First-principles data

| Compound | Symmetry | Case | Functional | Remark | Result |
|---|---|---|---|---|---|
| InGaAs$_{2}$(100) (P-4m2) [zincblende (110)] with a ScB$_{12}$(110) (Fm-3m) overlayer | - | - | r²SCAN+rVV10 | this method failed a lab check: work of separation | work per unit area to separate the interface into two free surfaces 2.03 J m⁻² |
| potassium gadolinium tungstate (KGdW$_{2}$O$_{8}$) | C2/c | - | r2SCAN | - | saturation magnetization 0.51 T |
| La$_{4}$O$_{4}$Se$_{3}$(110) (Amm2) with a MoTe$_{2}$(0001) (P6$_{3}$/mmc) overlayer | - | - | r²SCAN+rVV10 | - | work per unit area to separate the interface into two free surfaces 0.460 J m⁻²; minimum atom–atom distance between film and substrate 3.10 Å; interfacial dipole energy 0.424 eV |
| Pd$_{2}$Au$_{3}$Ni$_{3}$ | C222 | - | optPBE-vdW | - | electronic density of states near the Fermi level (within about 0.4 eV) 1.361 states/eV per atom; spin polarisation in the vicinity of the Fermi level -51.04 %; max. atomic spin moment m$_{s}$ 0.678 μ_B; ΔE$_{mix}$ vs. I4/mmm Ni$_{3}$Pd and I4/mmm Au$_{3}$Pd 82.44 meV per atom |
| CaCN$_{2}$(01-12) (R-3m) with a NbAs$_{2}$(10-1) (C2/m) overlayer | - | - | r²SCAN+rVV10 | this method failed a lab check: work of separation | work per unit area to separate the interface into two free surfaces 0.418 J m⁻² |
| VK$_{2}$O$_{2}$F$_{3}$ (100) | Pnma | 2 O termination above K, F, V and KF, from the bulk band edges | r2SCAN | - | surface ionization potential 6.8 eV |
| bismuth scandate (BiScO$_{3}$) | R3c | Sn incorporated on the Bi sublattice | DD-RSH-CAM | - | E(+/−) - E$_{VBM}$ 2.91 eV; E$_{CBM}$ - E(+/−) 1.97 eV |
| Ag2In2TeSe3 | C2 | holes | HSE06 + SOC | - | Seebeck coefficient α for a doping density of 1e+18/cm³ at 900 K 569 μV K⁻¹; Seebeck coefficient α for a doping density of 1e+19/cm³ at 900 K 454 μV K⁻¹; Seebeck coefficient α for a doping density of 1e+20/cm³ at 900 K 268 μV K⁻¹; Seebeck coefficient α for a doping density of 1e+21/cm³ at 900 K 118 μV K⁻¹ |
| V$_{2}$NbSi (102) | P4$_{2}$/mmc | - | r2SCAN | - | electron work function 4.2 eV |
| Ag2Li2TiS4 | Cm | - | PBEsol | - | formation energy -0.9 eV/atom |
| AgCuAl₂Te₄ | I4̄2m, #121 | - | r²SCAN+rVV10 with HSE06 band edges | only lower bounds | p-type pinning energy E$_{pin}$(p) − E$_{VBM}$ -0.32 eV; n-type Fermi-level limit below the conduction band edge 0.80 eV |
| BiS$_{2}$H | Pnma | - | r²SCAN+rVV10 | - | electron occupation of the 6s subshell per bismuth atom 1.9; occupied Bi 6s band centre relative to the VBM -9.67 eV; electron occupation of the 6p subshell per bismuth atom 2.2; electron occupation of the 1s subshell per hydrogen atom 0.5; occupied H 1s band centre relative to the VBM -4.96 eV; electron occupation of the 3p subshell per sulfur atom 4.6 |